{"formula": "cubic Mg4Ag3AuSb4", "sg": "P-43m", "xc": "LAK", "remark": "doubtful: it includes the strain energy of another functional's geometry", "mixing enthalpy with respect to F-43m MgAgSb and F-43m MgAuSb [meV per atom]": 1.644}